DFT results

Cd2 Mg1 S3 [Imm2] was studied in r²SCAN+rVV10, where its magnetic moment equals 0.00 μB per formula unit.